Computed values

r2SCAN gives Sc$_3$NbPt$_{12}$ in P4/mmm, #123 a shortest Nb–Pt distance of 2.77 angstrom, a nearest-neighbour spacing d(Pt–Pt) of 2.77 angstrom and a shortest Sc–Pt distance of 2.77 angstrom.

r2SCAN gives Y$_6$NiZn$_5$ in Cmmm, #65 a stiffness matrix element C$_{11}$ of 123 GPa, a stiffness matrix element C$_{12}$ of 33.6 GPa, a stiffness matrix element C$_{13}$ of 49.0 GPa, a stiffness matrix element C$_{22}$ of 126 GPa, a stiffness matrix element C$_{23}$ of 47.7 GPa and a stiffness matrix element C$_{33}$ of 106 GPa.

r2SCAN predicts that a (1 0 0)-oriented Pd$_{21}$Ge$_8$ surface in I4$_1$/a, #88 (terminated by half a plane of Pd, with Pd and Pd beneath) has a surface energy γ of 1.48 J m-2.

r2SCAN gives Hf$_5$Ru$_6$Sn in Immm, #71 a position of the reflectivity dip of 460 nm and a reflectance R(λ$_{dip}$) of 46 %.

r2SCAN gives famatinite-type In3GaAs4 in I-42m (-3% uniaxial strain along [001]) a ΔE vs. the undeformed cell of 4.297 meV per atom and a uniaxial normal stress (compression negative) of -1.618 GPa.

r2SCAN predicts that Sr$_4$Zn$_2$AlSi$_5$ in P-6m2, #187 has a V$_{zz}$(Zn) of 10.2 ×10²¹ V/m², a (V$_{xx}$ − V$_{yy}$)/V$_{zz}$ at the Zn site of 0.00, a size of the Zn NMR quadrupolar coupling C$_Q$ of 30.0 MHz, a frequency of the uppermost Zn NQR line of 9.00 MHz, a V$_{zz}$(Al) of 0.54 ×10²¹ V/m² and a (V$_{xx}$ − V$_{yy}$)/V$_{zz}$ at the Al site of 0.00.

r2SCAN predicts that KAuGe in P2$_1$3, #198 has a calculated band-gap energy of 0.00 eV.

r2SCAN gives a (0 0 1)-oriented VZn$_3$ surface in P4/mmm, #123 (terminated by 2 Zn, with VZn beneath) an electron work function of 3.84 eV.

HSE03 gives LaBiFeAlO$_6$ in R3, #146 (remark: not the ground state) an electron effective mass of 0.89 m_0.

r2SCAN predicts that CaRu4Ge6 in I-42m has a size of the Ru NMR quadrupolar coupling C$_Q$ of 75.1 MHz and a frequency of the uppermost Ru NQR line of 22.5 MHz.

r2SCAN predicts that Y$_8$C$_3$NSe$_3$ in R-3m, #166 has a maximum ρλ over the transport axes of 54.5 ×10⁻¹⁶ Ω m².

PBEsol gives VFeCoGe in F-43m, #216 (constrained to the VFeCoSi lattice) a lowest zone-centre optic mode frequency (negative when imaginary) of 230.6 cm-1.

r2SCAN predicts that Gd$_4$MgRh in F-43m, #216 has a per-atom electron population of the occupied Gd(5d) states of 2.2, a Gd 5d-band center vs. E$_F$ (occupied states) of -1.43 eV, a per-atom electron population of the occupied Gd(4f) states of 7.0, a Gd 4f-band center vs. E$_F$ (occupied states) of -5.45 eV, a per-atom electron population of the occupied Rh(4d) states of 8.4 and a Rh 4d-band center vs. E$_F$ (occupied states) of -2.66 eV.

r2SCAN+U predicts that Rb₂NaPu₃O₁₂ in R3̄m, #166 has an E$_{hull}$ of 77 meV per atom and a mass density of 5.85 g/cc.

r2SCAN gives LuGa$_3$ in Pm-3m, #221 a color coordinate L* of 87, a CIELAB a* of -1, a b* of -2 and a C* (CIELAB color) of 2.

r2SCAN gives Ag$_2$Cr$_3$TaS$_8$ in P2/m, #10 a maximum spin moment within an atomic sphere of 2.72 μB.